First-principles data

Q: What does GGA-PBE give for tetragonal Ga5Pd in I4/mcm?
A: The net moment per formula unit is 0.00 μB.

Q: What does r²SCAN give for Ca2SnO4 in Pbam?
A: The net moment per formula unit is 0.00 μB.

Q: What does PBEsol+SOC give for trigonal CrLiCs2Br6 in P-3m1 (remark: other calculations of this phase find no net moment)?
A: The net moment per formula unit is 3.00 μB.

Task: estimate the r²SCAN+rVV10 result for orthorhombic Pb4SeBr6 in Imm2.
Answer: net moment per formula unit 0.00 μB

Task: estimate the GGA-PBEsol result for Zr3Re3SiP2 in P-62m.
Answer: net moment per formula unit 0.00 μB

Q: What does r²SCAN give for trigonal NiCd2MgO4 in P3m1 (remark: another spin order may be lower)?
A: The net moment per formula unit is 2.06 μB.

Task: estimate the GGA-PBE result for tetragonal lead tetrafluoride in I41/a.
Answer: net moment per formula unit 0.00 μB

Task: estimate the r²SCAN result for IrPdGa2 in Fm-3m.
Answer: net moment per formula unit 0.00 μB

Task: estimate the r²SCAN+rVV10 result for hexagonal cesium nickel chloride in P63/mmc (remark: other calculations of this phase find no net moment).
Answer: net moment per formula unit 2.0 μB

Q: What does r²SCAN give for cotunnite hafnium oxide in Pnma?
A: The net moment per formula unit is 0.00 μB.

Task: estimate the HSEsol result for full-Heusler TiCo2Si.
Answer: net moment per formula unit 2.0 μB

Task: estimate the r²SCAN result for L10 iron platinum.
Answer: net moment per formula unit 3.6 μB

Task: estimate the GGA-PBEsol result for monoclinic YCeLi2Se4 in C2/m (remark: doubtful: the smearing may have much effect on the result; another spin order may be lower).
Answer: net moment per formula unit 0.98 μB

Task: estimate the r²SCAN+U result for ZnFeGaO4 in Imma.
Answer: net moment per formula unit 0.00 μB

Q: What does vdW-DF2 give for Li4FeAs2 in Immm (remark: another spin order may be lower)?
A: The net moment per formula unit is 2.52 μB.

Task: estimate the r²SCAN result for triclinic PdCoSe3 in P-1.
Answer: net moment per formula unit 1.08 μB

Task: estimate the BLYP result for tetragonal Hg2CuRu in P4/mmm (remark: another spin order may be lower).
Answer: net moment per formula unit 0.96 μB

Q: What does r²SCAN give for tetragonal MnCoLiO4 in P4122?
A: The net moment per formula unit is 3.00 μB.

Task: estimate the GGA-PBE result for tetragonal VHfO4 in P4/mmm (remark: another spin order may be lower).
Answer: net moment per formula unit 1.00 μB

Task: estimate the GGA-PBEsol result for tetragonal Ti2Pr2O5S2 in I4/mmm (remark: other calculations of this phase find no net moment).
Answer: net moment per formula unit 3.90 μB

Task: estimate the r²SCAN result for orthorhombic potassium cadmium fluoride in Pnma.
Answer: net moment per formula unit 0.00 μB

Task: estimate the HSE result for rhombohedral AlGaFe2La4O12 in R32.
Answer: net moment per formula unit 0.00 μB

Task: estimate the r²SCAN result for Y4P3Se in I4/mmm.
Answer: net moment per formula unit 0.00 μB

Task: estimate the r²SCAN+U result for RbCoCrF6 in C2/m.
Answer: net moment per formula unit 0.00 μB

Task: estimate the GGA-PBE result for rhombohedral ZrCu3Cs2F12 in R-3m (remark: doubtful).
Answer: net moment per formula unit 2.99 μB

Task: estimate the r²SCAN result for orthorhombic AgCo2La2 in Cmmm.
Answer: net moment per formula unit 0.00 μB

Task: estimate the GGA-PBEsol result for tetragonal ZnPdAu3Co3 in P4mm (remark: another spin order may be lower).
Answer: net moment per formula unit 5.46 μB

Q: What does mBEEF give for CoPt2Zn in P4mm (remark: another spin order may be lower)?
A: The net moment per formula unit is 2.06 μB.

Task: estimate the PBE+D3 result for tetragonal uranium diarsenide in P4/nmm (remark: in its own antiferromagnetic order).
Answer: net moment per formula unit 0.00 μB

Task: estimate the r²SCAN result for monoclinic HgLa3O2 in C2/m (remark: the magnetic order is undecided).
Answer: net moment per formula unit 0.04 μB

Task: estimate the r²SCAN+rVV10 result for orthorhombic Be2CdSe3 in Cmc21.
Answer: net moment per formula unit 0.00 μB

Task: estimate the r²SCAN result for orthorhombic Ir2PrB2 in Fddd (remark: 4f moments left out).
Answer: net moment per formula unit 0.00 μB